tetragonal Bi2O2Te(103)/trigonal BaMg2P2(0001) junction by r2SCAN+rVV10 with HSE06 band edges => valence offset (film less substrate) 0.21 eV
Ti6Ga2N (P4/mmm) by r²SCAN => log moment slope with log volume 2.66, hydrostatic bulk modulus 141 GPa
tetragonal CaTiPt2Zn (I-4m2) by r²SCAN => mean interband ε2 from 800 to 2500 nm 27
orthorhombic BaMgAuZn2 (Imm2) by r²SCAN => volume 24 Å³ per atom